| crystal | space group | system | method | remark | result |
|---|---|---|---|---|---|
| rhenium triiodide | No. 11 | substitutional bromine impurity at the iodine site, defect on 2e at 0.46, 0.25, 0.56, at the chemical potentials of the phases the host would decompose to | r2SCAN+rVV10 with HSE06 band edges | - | defect formation energy at mid-gap 0.53 eV |
| SrAsP₂ | No. 12 | - | r²SCAN | - | opaque-surface solar absorptance α_sol 65 %; daylight transmittance of a 10 nm film 41 %; hyperbolic bandwidth 0.00 eV; avg. Im ε_inter for λ from 800 to 2500 nm 2.8 |
| Ti₂ZrC₃ | No. 164 | - | r²SCAN | metallic, and in good metals electrons carry most of the heat | K/G 1.38; longitudinal elastic wave velocity (v_l) 9.35 km/s; transverse speed of sound 5.67 km/s; average sound speed v_avg 6.27 km/s; Debye temperature 836 K; theoretical minimum κ_L 2.3 W/m·K |
| Ge₃Te₂Se | No. 156 | (101̄0) surface, top layer a half-occupied layer of GeTe, then GeTe, from the bulk band edges | HSE06 | - | VBM depth below vacuum 4.8 eV |